Computed values

1. Co2Ti3P6TeO24 in R3: r²SCAN+U splitting between the top valence band and the next same-spin band 0.30 eV, energy distance to the opposite-spin VBM 1.76 eV
2. C₁₂H₈Cl₂N₄Ni in P2₁/c: r²SCAN+rVV10 depth of the opposite-spin VBM below the overall VBM 0.37 eV, E_CBM(opposite spin) − E_CBM 0.01 eV
3. silver selenide Ag₈Se in I4/mmm: r²SCAN formation enthalpy 0.00 eV per atom
4. Ga2AlAs3 in P3m1, +1.2% biaxial strain in the (0001) plane: PET-OMat-S (machine-learned potential) lowest optical phonon frequency at Γ (imaginary shown as negative) 38.37 1/cm
5. C14H24N6Rb2 in P-1: r²SCAN+rVV10 bulk modulus B 16 GPa
6. CaCu4P3 in P4/mmm: r²SCAN 3d-projected local density of states at the Fermi level per eV per calcium atom 0.11, 3d-projected local density of states at the Fermi level per eV per copper atom 0.16, 3p-projected local density of states at the Fermi level per eV per phosphorus atom 0.40
7. Mg₃Si₆P₈ in P4₃32: r²SCAN C11 90.8 GPa, C12 39.2 GPa, C44 41.3 GPa
8. LaSrSbTe in R3m: r²SCAN+rVV10 in-plane (ab) hole effective mass 0.58 m_e, hole eff. mass (c direction) 0.69 m_e
9. Na2PO3F in P212121: r²SCAN splitting of the top two valence bands 0.00 eV
10. strontium gold tin selenide SrAu₂SnSe₄ in I222, Au vacancy (V_Au), in the growth limit that most favours this defect: r²SCAN+rVV10 with HSE06 band edges E_f(q = 0, E_F = E_VBM) 0.43 eV, E_f(q = -1, E_F = E_VBM) 0.47 eV
11. CdHg4SSeTe3 in Cm: Stillinger-Weber (force field) lowest optical phonon frequency at Γ (imaginary shown as negative) 35.83 1/cm
12. yttrium nickel ruthenium oxide Y₂NiRuO₆ in P2₁/c: HSE06 calculated minimum direct band gap 1.89 eV
13. LaClAt2 in R3m, +1% biaxial strain in the (0001) plane: LDA calculated smallest direct gap 2.009 eV
14. sodium vanadium chloride Na₃VCl₆ in C2: r²SCAN+U+rVV10 first-neighbor distance r(V–Cl) 2.40 Å, first-neighbor distance r(Na–Cl) 2.72 Å
15. calcium yttrium scandium sulfide CaY₂ScS₄ in P2/m: r²SCAN R at λ = 450 nm 4 %, R at λ = 550 nm 58 %, R at λ = 633 nm 73 %, R at λ = 650 nm 75 %
16. MgYb₂S₄ thiospinel: r²SCAN effective mass of electrons 8.60 m_e
17. Sc3Ga2Ge3 in I4cm: r²SCAN real part of the dielectric constant at a wavelength of 633 nm 1.5, absorptive part ε_2 of the complex permittivity for 633 nm light 27
18. B2 MnNi in Pm3̄m, +1.6% axial strain along [110] at fixed cross-section: r²SCAN lowest optical phonon frequency at Γ (imaginary shown as negative) 247.5 1/cm
19. chromatite (calcium chromate(VI)), CB electrons: r²SCAN+SOC highest power factor normalised by the relaxation time at room temperature 4.7 ×10¹⁰ W/(m K² s), highest power factor normalised by the relaxation time at 600 K 12 ×10¹⁰ W/(m K² s), highest power factor normalised by the relaxation time at 900 K 19 ×10¹⁰ W/(m K² s)
20. BaTcP₂O₈ in C2/m: HSE06 calculated electronic band gap 3.37 eV
21. K2BO2(OH) in Pnma: r²SCAN bandgap (r2SCAN, SOC not included) 4.19 eV
22. rubidium iron fluoride RbFeF₃ in Cmmm: r²SCAN+U a-axis electron effective mass 17 m_e
23. Hg₂NaO₂Cl in P6₂22: r²SCAN first-neighbor distance r(Hg–O) 2.01 Å, first-neighbor distance r(Na–O) 2.31 Å, first-neighbor distance r(Hg–Cl) 3.15 Å
24. Ca-Sc-Hf-Pt compound CaScHfPt₂ in I4̄m2: r²SCAN EFG tensor eigenvalue V_zz for Ca 1.76 ×10²¹ V/m², EFG asymmetry parameter η at the Ca site 0.00, modulus of the calcium nuclear quadrupole coupling e²Qq/h 1.74 MHz, highest NQR transition frequency for Ca 0.373 MHz, EFG tensor eigenvalue V_zz for Sc 3.31 ×10²¹ V/m², EFG asymmetry parameter η at the Sc site 0.00